First-principles data

orthorhombic Ag$_{2}$Te$_{2}$O$_{5}$ in #46 / r2SCAN+rVV10 / unit cell volume (36 atoms): 530.6 Å³
hexagonal MnTa$_{2}$C in #194 / r2SCAN / unit cell volume (8 atoms): 116.2 Å³
tetragonal Sn$_{2}$Ga$_{3}$Cu$_{3}$ in #99 / PET-OMAD-S (machine-learned potential) / unit cell volume (8 atoms): 136.0 Å³
monoclinic ordered Zn$_{0.2}$Cd$_{0.8}$S$_{0.4}$Te$_{0.6}$ in #8 / HSE06 / unit cell volume (20 atoms): 598.5 Å³
cubic Pt$_{6}$FeMn in #225 / PBE / unit cell volume: 481.3 Å³ / number of atoms in the cell: 32 / volume per atom: 15.04 Å³
trigonal BaSb$_{2}$O$_{6}$ in #162 / MACE-MPA-0 (machine-learned potential) / unit cell volume: 148.0 Å³ / number of formula units Z: 1
orthorhombic Hf$_{5}$B$_{6}$ in #65 / r2SCAN / unit cell volume: 265.8 Å³ / number of atoms in the cell: 22 / volume per atom: 12.08 Å³
tetragonal BaO$_{2}$ / HSE06 / unit cell volume: 99.30 Å³ / number of atoms in the cell: 6 / volume per atom: 16.55 Å³